Computed values

Task: estimate the r2SCAN+rVV10 result for Te86Sb14 glass (remark: a learned potential made the glass; this method failed its lab check; its conductivities tend to be low).
Answer: Allen-Feldman thermal conductivity (100 K) 0.141 W/(m K), Allen-Feldman thermal conductivity (150 K) 0.146 W/(m K), Allen-Feldman thermal conductivity (200 K) 0.148 W/(m K), Allen-Feldman thermal conductivity (250 K) 0.149 W/(m K), Allen-Feldman thermal conductivity (400 K) 0.150 W/(m K) and Allen-Feldman thermal conductivity (500 K) 0.150 W/(m K)

Q: What does r²SCAN give for orthorhombic Y2Cu2O5 in Pnma (T = 300 K)?
A: The lattice thermal conductivity (a) is 6.6 W/(m K), the lattice thermal conductivity (b) is 6.7 W/(m K) and the lattice thermal conductivity (c) is 6.8 W/(m K).

Task: estimate the r2SCAN+rVV10 result for monoclinic Cs3PaNp2S6 in C2/m.
Answer: net moment 0.00 μB per atom

Task: estimate the r²SCAN result for orthorhombic CsZnPdF5 in Imma.
Answer: distance to the next valence band 0.89 eV

Task: estimate the r²SCAN result for orthorhombic NbMoPt6 in Pmm2.
Answer: resistivity times mean free path along worst axis 49.4 ×10⁻¹⁶ Ω m²

Q: What does r2SCAN with HSE06 band edges give for Li replacing Zn in monoclinic AgZnGaS3 in Cm (in the growth limit that most favours this defect) (remark: further charges may be stable)?
A: The formation energy with Fermi level at valence band top (charge -1) is 0.85 eV.

Q: What does r²SCAN give for tetragonal ZnGa2S4 in P-42m (remark: signs depend on the cell's orientation)?
A: The electrons' part of the Pockels coefficient (r41) is -1.73 pm/V and the electrons' part of the Pockels coefficient (r63) is -1.69 pm/V.

Q: What does r2SCAN+rVV10 with HSE06 band edges give for S vacancy in RbPaS3 in Pm-3m (remark: further charges may be stable)?
A: The transition level above valence band (+2/+1) is 1.12 eV and the transition level below conduction band (+2/+1) is 1.01 eV.